First-principles data

Compound	Symmetry	Theory	Hole mass (harmonic mean over directions) [m_e]	Shear modulus (Hill average) [GPa]	Young's modulus (Hill average) [GPa]	Elastic constant C11 [GPa]	Elastic constant C12 [GPa]
BaAt2	P-3m1	r²SCAN+D3(BJ)	0.660	4.47	11.68	19.10	6.56
B7NP6	I-4m2	GFN1-xTB (tight binding)	0.297	131.2	315.3	380.7	43.45